Simulation summary

Within HSE06, Ce3Y4O12 (R3) is found to have a computed minimum vertical gap between the valence and conduction bands of 3.88 eV.
Ta2MoSe6 (Cm) was studied in r2SCAN+rVV10, where its mass density equals 7.98 g/cm^3, its energy relative to competing phases equals 17 meV atom⁻¹, its E_coh per atom equals 5.18 eV/atom and its Fermi-level density of states equals 0.62 per eV per atom.
Within r2SCAN, Li6AgBiO6 (R-3m) is found to have a net spin moment of 0.00 μ_B/atom.
Within PBEsol, Ge2Si (I41/amd) ((001)-plane biaxial strain: +3%, cell clamped out of plane) is found to have an average nearest-neighbor distance of 2.459 Å, a shortest center-to-vertex distance in the Ge coordination polyhedron of 2.459 Å and a longest Ge bond length in the first coordination shell of 2.500 Å.
SnSiP (P-3m1) was studied in r2SCAN, from the Fermi surface, where its ⟨ωp⟩ equals 4.59 eV.
Y2O2(CO3) (Cmcm) was studied in HSE06, where its computed minimum vertical gap between the valence and conduction bands equals 6.01 eV, its mass density equals 4.63 g/cm^3 and its energy relative to competing phases equals 30 meV atom⁻¹.
NpPtGa (P213) was studied in r2SCAN (remark: the magnetic order is undecided), where its max. atomic moment equals 3.78 μ_B, its μ0M equals 0.00 T, its absolute value of the spin polarization at EF equals 0.0 % and its energy by which FM order is favored over the best competing order equals -2 meV per magnetic atom.
Within r2SCAN linear response, MnCuP (F-43m) is found to have a Curie-Weiss temperature from linear response of -1755 K.
Within r2SCAN, Ti2Pt3Sn3 (P63/mcm) (spin-paired calculation) is found to have a mass density of 11.34 g/cm^3, an E_coh per atom of 5.19 eV/atom and a Fermi-level density of states of 0.536 per eV per atom.
BiTe2 (P-3m1) was studied in r2SCAN, where its E_form equals -0.09 eV/atom.
Within r2SCAN, β-CoAl (+2.25% [110] uniaxial strain, lateral dimensions fixed) (remark: doubtful) is found to have an average electron speed at the Fermi level of 2.865 10⁵ m/s.
Within r2SCAN+U, Mg2Cr(PO4)2 (P-1) is found to have an E_form of -2.73 eV/atom.